DFT results

NaCa6O8 (space group P21/c, No. 14) / r2SCAN+U / unit cell volume (60 atoms) 808.8 Å³ / volume per atom 13.48 Å³
ordered CsCl0.5Br0.5 (space group P4/mmm, No. 123) / DFT-LDA / unit cell volume (4 atoms) 163.5 Å³ / volume per atom 40.87 Å³